DFT results

r2SCAN+rVV10 predicts that At6Ga2Pb (R3) has a mean Bader charge on gallium atoms of 0.60 e, a mean Bader charge on lead atoms of 0.87 e and a mean Bader charge on astatine atoms of -0.34 e.
HSE06 with spin–orbit coupling predicts that electrons in ScSnSe3 (Cmc21) has an absolute Seebeck coefficient S(T = 300 K) at doping level N = 1e+18 cm⁻³ of 2 μV/K, an absolute Seebeck coefficient S(T = 300 K) at doping level N = 1e+19 cm⁻³ of 2 μV/K, an absolute Seebeck coefficient S(T = 300 K) at doping level N = 1e+20 cm⁻³ of 2 μV/K and an absolute Seebeck coefficient S(T = 300 K) at doping level N = 1e+21 cm⁻³ of 3 μV/K.
r2SCAN+U+rVV10 gives Br2Cs2F4Mo (I4/mmm) a formation energy relative to the convex hull of 10 meV atom⁻¹ and a ρ of 4.47 g/cc.
rev-vdW-DF2 predicts that Ag6AlCd (P4/mmm) has a calculated energy gap of 0.00 eV.
mBEEF predicts that HfNbSi2C4 (P3m1) (-2.25% biaxial strain in the (0001) plane, other dimensions held) has a density of states within about 0.2 eV of the Fermi energy of 0.360 states/eV per atom, a ΔE vs. the undeformed cell of 18.49 meV atom⁻¹ and an average in-plane stress (σ_xx + σ_yy)/2 (tensile > 0) of -10.79 GPa.
r2SCAN+U gives Br10Ce6Os (P-1) a size of the spin moment per cerium atom with spin-orbit interaction included of 1.09 μB and a size of the spin moment per osmium atom with spin-orbit interaction included of 0.22 μB.
r²SCAN gives dilute niobium-site titanium in monoclinic C5Nb6 (remark: with a chemical potential of -1.28 eV for the replaced atom) an impurity solution energy relative to its pure element of -2.09 eV.
r²SCAN predicts that FO3SeTm (P21/c) (calculated at 600 K) has a 100 × F_cubic/F_harmonic at classical thermal displacements of 21, a percent 4-phonon contribution to τ⁻¹ of heat-carrying phonons of 13 and a tunnelling contribution as a percentage of thermal conductivity of 27.
r²SCAN predicts that SrCu3O4 (Cmmm) has a shear modulus of elasticity of 46.3 GPa, an E of 120 GPa, a Poisson's ratio (μ) of 0.30, a ρ of 5.35 g/cc, a B of 69.8 GPa and a universal elastic anisotropy (A_U) of 5.0.
r²SCAN predicts that Ba6Pt2N (P21/c) has a Fermi-level DOS projected onto Ba 5d orbitals (per eV per Ba atom) of 0.73, a Fermi-level DOS projected onto Pt 5d orbitals (per eV per Pt atom) of 0.10 and a Fermi-level DOS projected onto N 2p orbitals (per eV per N atom) of 0.27.
r2SCAN shifted to the HSE06 gap predicts that CuO6ScTe (P42nm) has a long-wavelength refractive index of 2.43, a high-frequency dielectric constant of 5.89, an index of refraction n for 589 nm light of 2.94, a long-wavelength birefringence of 0.035, a Δn at 589 nm of 0.150 and a photon energy hν at the 1 per micron onset of direct absorption of 2.21 eV.
PBEsol+SOC predicts that NbCo3 (Fm-3m) (on the lattice of NbCu3) has a total magnetic moment per atom of 0.99 Bohr magnetons per atom. In experiments on unstrained NbCo3 (C15, Fd-3m), the saturation moment per atom is 0.128 μB.
PET-OMat-S (machine-learned potential) gives Cs2RbTl3I6 (C2/m) a mean atomic volume of 51.3 Å3/atom.
r2SCAN+rVV10 with HSE06 band edges gives a trigonal Si3N4(10-10)/Ca3AsN(100) heterostructure a valence band step from Ca3AsN to Si3N4 of -3.05 eV and a conduction band step from Ca3AsN to Si3N4 of 1.46 eV.
r²SCAN predicts that PdPr2Si3 (P6/mmm) has an enthalpy of formation of -0.96 eV atom⁻¹.
Meep, on r2SCAN with the gap of HSE06 gives O27Sb10Sr8 (R-3) a 248 nm extinction ratio as a wire-grid polarizer of 14.2 dB and a wire grid polarizer transmission (248 nm) of 55 %.